Simulation summary

Q: What does r2SCAN+rVV10 give for the (310) surface of K3VO4 (Pnma)?
A: The surface energy is 0.5 J/m2.

Q: What does r2SCAN meta-GGA give for the orthorhombic LaN$_{2}$Ti$_{2}$ (105) surface (Immm)?
A: The surface energy is 1.2 J/m2.

Task: estimate the r2SCAN meta-GGA result for the (21-30) surface of 2H-CuAlO2 (P63/mmc) (ending in CuO2 over 2 Al).
Answer: surface energy 1.4 J/m2

Task: estimate the r2SCAN meta-GGA result for the tetragonal GaGeMn (111) surface (P4/nmm).
Answer: surface energy 0.9 J/m2

Task: estimate the DFT (PBEsol) result for the tetragonal Au$_{6}$NiPd (100) surface (I4/mmm) (film thickness 8.1 Å).
Answer: surface energy 1.4 J/m2

Q: What does r2SCAN+rVV10 give for the rhombohedral BaC$_{2}$F$_{2}$O$_{6}$Pb$_{2}$ (10-11) surface (R-3m) (outermost layer Pb, subsurface O (out of 3 O), F, C, 2 O (out of 3 O) and Ba)?
A: The surface energy is 0.6 J/m2.

Task: estimate the r2SCAN meta-GGA result for the wurtzite cadmium telluride (10-10) surface (P6$_{3}$mc).
Answer: surface energy 0.2 J/m2

Task: estimate the DFT-LDA result for the monoclinic Br$_{4}$CaRb$_{2}$ (110) surface (C2/m) (film thickness 8.2 Å) (remark: doubtful: it includes the strain energy of another functional's geometry).
Answer: surface energy 0.3 J/m2

Q: What does r2SCAN meta-GGA give for the (411) surface of Zr3Rh (I-42m)?
A: The surface energy is 1.8 J/m2.

Q: What does PET-OMAD-S (machine-learned potential) give for the ThSi2-type yttrium disilicide (110) surface (I4$_{1}$/amd) (film thickness 11.1 Å)?
A: The surface energy is 0.9 J/m2.

Q: What does r2SCAN+rVV10 give for the orthorhombic As$_{4}$Cd$_{2}$Sn (101) surface (Pnma) (outermost layer Cd$_{2}$As, subsurface As)?
A: The surface energy is 0.6 J/m2.

Task: estimate the HSEsol result for the trigonal AuCuPd$_{6}$Sn$_{4}$ (10-10) surface (P-3m1) (film thickness 11.7 Å) (remark: doubtful: it includes the strain energy of another functional's geometry).
Answer: surface energy 1.4 J/m2